DFT results

Task: estimate the r²SCAN+U result for triclinic Tl3UCl7 in P1.
Answer: m(U) 1.88 Bohr magnetons

Q: What does PET-OMAD-S+D3(BJ) (machine-learned potential) give for orthorhombic HRhS2 in Pmn21 (+2% biaxial strain in the (010) plane, other dimensions held)?
A: The lowest Γ-point phonon frequency excluding acoustic modes (imaginary reported as negative) is 96.99 1/cm.

Task: estimate the r2SCAN meta-GGA result for tetragonal La2AgAu2 in P4/mbm.
Answer: volume per atom 26.1 A^3/atom

Q: What does r²SCAN+U give for In2CrF6 in P-1?
A: The vib. free energy (50 K) is 44 meV/atom, the vib. free energy (100 K) is 41 meV/atom, the vib. free energy (200 K) is 26 meV/atom, the vib. free energy (298 K) is 2 meV/atom, the vib. free energy (600 K) is -113 meV/atom and the vib. free energy (1000 K) is -324 meV/atom.

Q: What does r2SCAN meta-GGA give for tetragonal VFe9Al2 in P4/mmm?
A: The optical dielectric constant (real part, 633 nm) is -6.1 and the imaginary part of the dielectric constant at a wavelength of 633 nm is 29.

Task: estimate the r2SCAN meta-GGA result for cubic BaAu4Bi in F-43m.
Answer: n(Bi 6p) per atom summed over filled states 3.8 and bismuth 6p band centre (filled states only, Fermi level at zero) -2.32 eV

Q: What does r2SCAN meta-GGA give for hexagonal Y5Co19P12 in P-62m?
A: The G is 110 GPa and the Young's modulus is 277 GPa.

Task: estimate the r²SCAN+rVV10 result for CsAg2TcCl8 in P-1.
Answer: n(Cs 5p) per atom summed over filled states 6.0, cesium 5p band centre (filled states only, valence band top at zero) -6.92 eV, n(Ag 4d) per atom summed over filled states 9.7, silver 4d band centre (filled states only, valence band top at zero) -2.83 eV, n(Tc 4d) per atom summed over filled states 5.1 and technetium 4d band centre (filled states only, valence band top at zero) -3.45 eV

Q: What does r2SCAN meta-GGA give for rhombohedral Ag2Al5 in R-3m?
A: The plasma energy ħω_p is 7.82 eV, the √⟨v_F²⟩ is 10.5 ×10⁵ m/s, the resistivity–mean free path product (ρλ) is 9.18 ×10⁻¹⁶ Ω m², the smallest principal plasma frequency is 7.55 eV, the ħω_p (max) is 7.95 eV and the ρλ product along the best axis is 8.86 ×10⁻¹⁶ Ω m².

Task: estimate the r2SCAN meta-GGA result for trigonal Ta12Os8C11 in P-3.
Answer: E_form -0.49 eV/atom

Task: estimate the r2SCAN meta-GGA result for tetragonal BaMg2Tl2 in I4/mmm.
Answer: hyperbolic bandwidth 0.00 eV and ⟨ε_2^inter⟩ (800–2500 nm) 23

Q: What does DFT (PBEsol) give for tetragonal YScIn2N4 in P4mm (+2% biaxial strain in the (001) plane) (remark: without LO-TO splitting)?
A: The ω_max(Γ) is 629 1/cm.